V4AuAl3 in Immm
functional: r²SCAN
cohesive energy: 4.35 eV/atom
states at Fermi level: 0.57 per eV per atom
unenhanced Sommerfeld coefficient: 10.72 mJ/(mol K²)
density: 6.89 g/cm³
formation energy with spin-orbit coupling: -0.253 eV/atom

Ce4C2Br5 in Immm
functional: r2SCAN+rVV10
cohesive energy: 5.26 eV/atom
states at Fermi level: 0.19 per eV per atom
unenhanced Sommerfeld coefficient: 5.0 mJ/(mol K²)
density: 5.67 g/cm³

MgIn8Ga2 in Cmmm
functional: r²SCAN
cohesive energy: 2.38 eV/atom
states at Fermi level: 0.47 per eV per atom
unenhanced Sommerfeld coefficient: 12.1 mJ/(mol K²)
density: 6.58 g/cm³

Sb2Po2Se in R-3m
functional: r2SCAN+rVV10
cohesive energy: 2.77 eV/atom
states at Fermi level: 0.001 per eV per atom
unenhanced Sommerfeld coefficient: 0.015 mJ/(mol K²)
density: 7.64 g/cm³
formation energy with spin-orbit coupling: -0.098 eV/atom

In8Sn in I4/mmm
functional: r²SCAN
cohesive energy: 2.48 eV/atom
states at Fermi level: 0.38 per eV per atom
unenhanced Sommerfeld coefficient: 8.01 mJ/(mol K²)
density: 7.25 g/cm³
formation energy with spin-orbit coupling: 0.020 eV/atom

NpBeP in P63/mmc
functional: r²SCAN
cohesive energy: 4.80 eV/atom
states at Fermi level: 0.34 per eV per atom
unenhanced Sommerfeld coefficient: 2.40 mJ/(mol K²)
density: 9.23 g/cm³
formation energy with spin-orbit coupling: -0.913 eV/atom

In4GaSn in C2/m
functional: r²SCAN
cohesive energy: 2.56 eV/atom
states at Fermi level: 0.42 per eV per atom
unenhanced Sommerfeld coefficient: 6.00 mJ/(mol K²)
density: 6.77 g/cm³
formation energy with spin-orbit coupling: 0.058 eV/atom

In5Bi in C2/m
functional: r²SCAN
cohesive energy: 2.37 eV/atom
states at Fermi level: 0.49 per eV per atom
unenhanced Sommerfeld coefficient: 6.96 mJ/(mol K²)
density: 7.72 g/cm³
formation energy with spin-orbit coupling: 0.008 eV/atom

uranium monoantimonide (USb) in Pm-3m
functional: r2SCAN+rVV10
cohesive energy: 4.94 eV/atom
states at Fermi level: 0.24 per eV per atom
unenhanced Sommerfeld coefficient: 1.12 mJ/(mol K²)
density: 11.44 g/cm³
formation energy with spin-orbit coupling: -0.543 eV/atom
observed: USb (Fm-3m): cohesive energy 930 kJ/mol (heats of formation), formation enthalpy -138.5 kJ/mol (298.15 K, direct reaction calorimetry); USb (NaCl type, Fm-3m): density 9.98 g/cm³

Ti3NbMn4 in Pmmm
functional: r²SCAN
cohesive energy: 4.26 eV/atom
states at Fermi level: 0.70 per eV per atom
unenhanced Sommerfeld coefficient: 13.28 mJ/(mol K²)
density: 6.90 g/cm³

CaIn6Sn in P4/mmm
functional: r²SCAN
cohesive energy: 2.62 eV/atom
states at Fermi level: 0.45 per eV per atom
unenhanced Sommerfeld coefficient: 8.56 mJ/(mol K²)
density: 6.64 g/cm³
formation energy with spin-orbit coupling: -0.158 eV/atom

RbAm2SbS8 in Cm
functional: r2SCAN+rVV10
cohesive energy: 3.89 eV/atom
states at Fermi level: 0.31 per eV per atom
unenhanced Sommerfeld coefficient: 8.6 mJ/(mol K²)
density: 5.16 g/cm³
formation energy with spin-orbit coupling: -1.130 eV/atom